| formula | symmetry | system | theory | remark | result | experiment |
|---|---|---|---|---|---|---|
| Sc$_3$Ga$_5$O$_{12}$ | Ia$\bar{3}$d, no. 230 | Ga-on-Sc antisite | DD-RSH-CAM | - | ε(2+/4+) − E$_v$ 1.37 eV; E$_c$ − ε(2+/4+) 5.37 eV; ε(0/2+) − E$_v$ 1.92 eV; E$_c$ − ε(0/2+) 4.83 eV; ε(2−/0) − E$_v$ 5.47 eV; E$_c$ − ε(2−/0) 1.27 eV | - |
| θ-Al2O3 | C2/m | C on O's site, site 4i at 0.5 0 0.76 | DD-RSH-CAM | further charges may be stable | ε(−/0) − E$_v$ 5.39 eV; E$_c$ − ε(−/0) 3.30 eV; ε(2−/−) − E$_v$ 7.47 eV; E$_c$ − ε(2−/−) 1.23 eV | - |
| Cs$_3$Bi$_2$Br$_9$ | P$\bar{3}$m1, no. 164 | Mg at the Bi position | r²SCAN+rVV10 with HSE06 band edges | further charges may be stable | ε(−/0) − E$_v$ 1.18 eV; E$_c$ − ε(−/0) 1.96 eV | - |
| α-Ga2O3 | R-3c | N on O's site | r²SCAN with HSE06 band edges | - | ε(−/0) − E$_v$ 2.31 eV; E$_c$ − ε(−/0) 2.31 eV | Ga2O3 (β, C2/m): defect level above the valence band 0.165 eV (film, for N, acceptor) |